First-principles data

Sc8As4Se3 (C2/m)
functional: DFT-r2SCAN
cell volume V (Z = 2): 639.9 Å³
volume per atom: 21.33 Å³

Sr2ZrHfO6 (P4/mmm)
functional: DFT-PBEsol
cell volume: 139.4 Å³
number of formula units Z: 1

C7H6N4S3 (P-1)
functional: rVV10
remark: doubtful: the cell isn't fully relaxed
unit cell volume: 473.0 Å³
number of formula units Z: 2
volume per atom: 11.82 Å³

chalcopyrite ZnSnP2 (I-42d)
functional: MACE-MPA-0 (machine-learned potential)
unit cell volume (16 atoms): 373.8 Å³
volume per atom: 23.36 Å³

SnGeSi2O8 (P2/m, #10)
functional: DFT-PBE
unit cell volume: 230.7 Å³
number of formula units Z: 2
volume per atom: 9.614 Å³

monoclinic LaBiOS2
functional: r²SCAN+rVV10
conventional cell volume: 228.7 Å³
number of atoms in the cell: 10

K2Co3TiF12 (R-3m, #166)
functional: PBE+U
conventional cell volume (hexagonal axes, 54 atoms): 880.7 Å³

ordered CdSe0.25S0.5Te0.25 (Cm, #8)
functional: DFT-PBEsol
unit-cell volume: 444.1 Å³
number of atoms in the cell: 16

LiBeN (P2_1/c, #14)
functional: DFT-r2SCAN
conventional cell volume (12 atoms): 99.00 Å³
volume per atom: 8.250 Å³

calcium thioaluminate (CaAl2S4) (R-3m, #166)
functional: HSE06+D3(BJ)
unit cell volume (hexagonal axes, 21 atoms): 448.6 Å³

ordered In0.5Sc0.5N (P3m1, #156)
functional: DFT (LDA)
conventional cell volume (4 atoms): 58.04 Å³

AuCu4 (R-3m)
functional: PET-OMAD-S (machine-learned potential)
unit cell volume (hexagonal axes): 192.3 Å³
number of atoms in the cell: 15

ordered Mg0.5Zn0.5S0.5Se0.5 (P2/m, #10)
functional: DFT-PBEsol
volume of the unit cell (8 atoms): 143.4 Å³
volume per atom: 17.93 Å³

Na2TiGeS5 (Cmc21)
functional: DFT-r2SCAN
unit-cell volume (Z = 4): 770.8 Å³
volume per atom: 21.41 Å³

ordered K0.5Na0.5HgBr3 (R-3, #148)
functional: r²SCAN+rVV10
cell volume V (hexagonal axes, 30 atoms): 1009 Å³

ScPt2In (P63/mmc)
functional: r²SCAN+D3(BJ)-ATM
unit cell volume (8 atoms): 148.1 Å³

EuGe2-type barium silicide
functional: DFT (LDA)
conventional cell volume (Z = 1): 71.96 Å³
volume per atom: 23.99 Å³

Sc5SiSeS3 (Cm, #8)
functional: PET-OMat-S (machine-learned potential)
unit cell volume: 378.6 Å³
number of atoms in the cell: 20

Na2Ag2Br3I (C2, #5)
functional: PET-OMat-S (machine-learned potential)
volume of the conventional unit cell: 565.2 Å³
number of formula units Z: 2
volume per atom: 35.32 Å³

HfTaCrN3 (C2/m)
functional: DFT-PBEsol
volume of the conventional unit cell: 245.8 Å³
number of formula units Z: 4

EuFe3Al9 (C2/m, #12)
functional: PBE+U
cell volume V: 402.0 Å³
number of formula units Z: 2

In3AlN2P2 (Amm2, #38)
functional: PBEsol+D3
unit cell volume: 298.5 Å³
number of formula units Z: 2
volume per atom: 18.66 Å³

Zn2V3O8 (P6_3mc, #186)
functional: DFT-HSE06
volume of the conventional unit cell (26 atoms): 274.8 Å³

Ba2Bi (I4/mmm, #139)
functional: DFT-PBEsol
unit cell volume (12 atoms): 515.4 Å³

ZnO (P42/mmc)
functional: DFT-PBE
volume of the conventional unit cell: 49.93 Å³
number of formula units Z: 2

L12 Mg3In (Pm-3m, #221)
functional: DFT-r2SCAN
unit cell volume (Z = 1): 88.92 Å³

Au5GaSb (P4/mmm, #123)
functional: DFT-r2SCAN
unit cell volume: 134.2 Å³
number of formula units Z: 1

Ag2S5 (C2, #5)
functional: r²SCAN+rVV10
conventional cell volume: 292.9 Å³
number of atoms in the cell: 14

CaMg4Ga2 (Cmmm, #65)
functional: DFT-r2SCAN
cell volume (14 atoms): 317.9 Å³

ScY2O4Cl (P4/mmm, #123)
functional: SevenNet-0 (machine-learned potential)
volume of the unit cell (Z = 1): 129.3 Å³

TiMo7 (Im-3m, #229)
functional: SevenNet-0 (machine-learned potential)
unit cell volume: 254.5 Å³
number of formula units Z: 2
volume per atom: 15.90 Å³

GaGeS (P-3m1)
functional: r²SCAN+rVV10
volume of the unit cell (Z = 2): 132.5 Å³